DFT results

formula, space group, theory, remark, result
monoclinic Y₅W₂O₁₂, "C2/m, no. 12", r²SCAN+U, the magnetic order is undecided, largest atomic moment 0.18 μB; magnetisation 0.05 T; lead of parallel spins over the best other order 0.0 meV per magnetic atom
triclinic Sr₁₄Fe₁₄O₃₉, "P1, no. 1", r²SCAN+U, the magnetic order is undecided, largest atomic moment 3.81 μB; magnetisation 0.22 T; size of the spin polarisation at Fermi level 43 %; lead of parallel spins over the best other order -40 meV per magnetic atom
orthorhombic Pt₂MnSi, "Pmmm, no. 47", r2SCAN, -, largest atomic moment 4.14 μB; magnetisation 0.00 T; size of the spin polarisation at Fermi level 0.00 %; lead of parallel spins over the best other order -5 meV per magnetic atom
orthorhombic Gd(OH)S, "Pnma, no. 62", r2SCAN, -, largest atomic moment 6.88 μB; magnetisation 0.00 T; lead of parallel spins over the best other order -2 meV per magnetic atom
tetragonal La₂ScSi₂, "P4/mbm, no. 127", r²SCAN+rVV10, -, largest atomic moment 0.14 μB; magnetisation 0.04 T; size of the spin polarisation at Fermi level 8 %
triclinic Bi₈FeSb₃S₁₆Br₄, "P1̄, no. 2", r²SCAN+rVV10, -, largest atomic moment 3.75 μB; magnetisation 0.00 T; lead of parallel spins over the best other order -6 meV per magnetic atom
CeAsS, Pnma, r2SCAN, the magnetic order is undecided, largest atomic moment 0.93 μB; magnetisation 0.00 T; size of the spin polarisation at Fermi level 0.00 %
monoclinic CaAgO₂, "C2/m, no. 12", r2SCAN, -, largest atomic moment 0.41 μB; magnetisation 0.00 T; lead of parallel spins over the best other order -13 meV per magnetic atom
cubic Mn₂NF₃, "F4̄3m, no. 216", r²SCAN+U+rVV10, -, largest atomic moment 3.43 μB; magnetisation 1.05 T; size of the spin polarisation at Fermi level 100 %; lead of parallel spins over the best other order 21 meV per magnetic atom